When Mo3Nb2Ti (Cmm2, no. 35) is calculated with HSE, the bulk modulus is 207 GPa. We ran HSE on TiCu2Sb (P4/mmm) and found that its bulk modulus is 122 GPa. When CoLa4Ni (P21/m, no. 11) is calculated with r²SCAN, the bulk modulus is 40 GPa. We ran r²SCAN on ScMgAu4Zn2 (R-3m) and found that its bulk modulus is 115 GPa.